When SrHfP2O8 (P-3) is calculated with HSE06+BSE, the binding energy E<sub>bind</sub> of the lowest momentum-direct exciton is 1.041 eV, the R at 589 nm is 7.676 % and the 589 nm refractive index is 1.766. When orthorhombic Ge<sub>2</sub>H<sub>6</sub>O<sub>2</sub>S (Cmcm, #63) is calculated with G0W0+BSE, the binding energy E<sub>bind</sub> of the lowest momentum-direct exciton is 1.183 eV, the spectral position of the lowest-energy bright exciton is 4.629 eV and the 589 nm refractive index with excitonic contributions included is 1.771. We ran HSE06+BSE on monoclinic strontium orthovanadate (Sr<sub>3</sub>V<sub>2</sub>O<sub>8</sub>) (C2, #5) (ε<sub>biax</sub> = -0.8% in the (001) plane) and found that its binding energy E<sub>bind</sub> of the lowest momentum-direct exciton is 1.879 eV, its spectral position of the lowest-energy bright exciton is 3.898 eV and its 589 nm refractive index with excitonic contributions included is 2.008. We ran HSE06+BSE on Rb2AgBiF6 (Fm-3m) (on the lattice of Rb2AgYF6) and found that its binding energy E<sub>bind</sub> of the lowest momentum-direct exciton is 2.184 eV, its spectral position of the lowest-energy bright exciton is 3.823 eV, its lowest photon energy hν with α ≥ 10 μm⁻¹ is 3.643 eV, its R at 589 nm is 7.410 % and its 589 nm refractive index is 1.748.